First-principles data

Q: What does r2SCAN give for the (111) surface of Sr11In7 (Fm-3m) (ending in Sr over In)?
A: The work function φ is 2.9 eV.

Task: estimate the HISS result for Fe2 Mn4 Ni3 Pt1(1 1 0) surface (P4mm, tetragonal) (film 4.0 angstroms in thickness).
Answer: work function φ 3.8 eV

Q: What does r2SCAN give for B1 La1 Ni3(0 1 0) surface (Imma, orthorhombic) (ISPIN = 1)?
A: The work function φ is 4.0 eV.

Task: estimate the r2SCAN result for Ca1 La1 N2 Rh2(1 0 1) surface (P4̄m2, tetragonal) (outermost layer Ca, subsurface RhN₂).
Answer: work function φ 2.7 eV

Q: What does r2SCAN give for C1 Si1 V3(1 0 0) surface (Pnma, orthorhombic) (outermost layer V (out of VC), subsurface V, C (out of VC) and Si)?
A: The work function φ is 4.1 eV.

Task: estimate the r2SCAN result for the (130) surface of Cs2Au4Cd5 (Fmmm).
Answer: work function φ 2.9 eV

Q: What does r2SCAN give for N4 Ti3 Zr1(1 0 0) surface (Pm3̄m, cubic) (outermost layer Ti₂N₂, subsurface ZrTiN₂)?
A: The work function φ is 2.9 eV.

Task: estimate the r2SCAN+rVV10 result for the (01-15) surface of LaCu3 (R-3m).
Answer: work function φ 3.0 eV

Q: What does r2SCAN give for Ni1 Pd4 Pt8 Sc1(1̄ 1 2) surface (P1̄, triclinic)?
A: The work function φ is 5.2 eV.

Task: estimate the r2SCAN result for Ge3 Y5(0001) surface (P6₃/mcm, hexagonal).
Answer: work function φ 2.3 eV

Task: estimate the AM05 result for the (10-10) surface of Mg5Bi (P-62m) (19.2 Å film).
Answer: work function φ 2.9 eV

Task: estimate the r2SCAN+SOC result for the (110) surface of Ca2PdAu (Fm-3m) (7.5 Å film).
Answer: work function φ 3.0 eV

Task: estimate the r2SCAN result for the (100) surface of W4Mo5 (I4/mmm) (ending in 3 Mo over W2Mo).
Answer: work function φ 3.8 eV

Task: estimate the r2SCAN+rVV10 result for B1 Os1 Ta1(0 0 1) surface (Pmma, orthorhombic).
Answer: work function φ 5.1 eV

Task: estimate the r2SCAN result for Ge1 Nb6 Sb1(2 2 1) surface (Pm3̄, cubic).
Answer: work function φ 3.8 eV

Task: estimate the r2SCAN result for B3 Mo1(011̄5) surface (R3̄m, rhombohedral).
Answer: work function φ 4.2 eV

Task: estimate the r2SCAN result for the (100) surface of Sc2Os (I4/mcm).
Answer: work function φ 2.5 eV

Q: What does r2SCAN give for Co1 Si1 Zr2(0 1 0) surface (Pmc2₁, orthorhombic) (film 10.6 angstroms in thickness)?
A: The work function φ is 3.7 eV.

Q: What does r2SCAN give for Au2 In2 La1(1 0 1) surface (I4/mmm, tetragonal) (outermost layer La, subsurface In)?
A: The work function φ is 2.9 eV.

Task: estimate the r2SCAN result for Al1 Cu1 Fe1(1 0 0) surface (P4/nmm, tetragonal) (film 4.4 angstroms in thickness).
Answer: work function φ 4.1 eV

Task: estimate the r2SCAN result for O1 Sc3(101̄0) surface (R3̄c, rhombohedral) (film 6.4 angstroms in thickness).
Answer: work function φ 3.1 eV

Task: estimate the PBEsol result for Ag1 Au3 Cu2(1 1 0) surface (P4/mmm, tetragonal) (film 8.0 angstroms in thickness).
Answer: work function φ 5.0 eV

Q: What does TM give for Ag1 Zr4(1 1 0) surface (I4/m, tetragonal) (film 15.1 angstroms in thickness)?
A: The work function φ is 3.4 eV.

Task: estimate the r2SCAN result for Yb₂Ru₂O₇ pyrochlore(1 1 0) surface (outermost layer YbRuO₃, subsurface 2 O).
Answer: work function φ 4.3 eV

Q: What does r2SCAN give for Mn1 N1 O1 Si1(0 0 1) surface (Pca2₁, orthorhombic) (outermost layer half a plane of O, subsurface Si)?
A: The work function φ is 4.7 eV.

Task: estimate the r2SCAN result for Ta5 W3(1 0 4) surface (P4/mmm, tetragonal).
Answer: work function φ 4.9 eV

Task: estimate the r2SCAN result for Mo1 W7(1 0 0) surface (Im3̄m, cubic) (outermost layer half a plane of W, subsurface W₃Mo).
Answer: work function φ 3.8 eV